DFT results

Crystal  Symmetry  Method  Result
Ga1 I2 Li1  P2$_{1}$/m  r²SCAN+rVV10  cell volume V 288.9 Å³; number of formula units Z 2
Ba4Sr6PdPt  C2/m  HSE06  cell volume V 1241 Å³; number of formula units Z 2
L21 Ni$_{2}$MnGa  -  SevenNet-0 (machine-learned potential)  cell volume V 194.5 Å³; number of atoms in the cell 16
BaLaPt4  F-43m  MACE-MPA-0 (machine-learned potential)  cell volume V 507.5 Å³; number of formula units Z 4